Simulation summary

| crystal | space group | system | method | longest distance from Y to its first shell of neighbours [Å] | mean transverse strain [%] |
|---|---|---|---|---|---|
| Al<sub>6</sub>Zn<sub>6</sub>ScY<sub>2</sub> | Fmmm | uniaxial [001] strain of +2.4% | DFT-r2SCAN | 3.400 | -0.618 |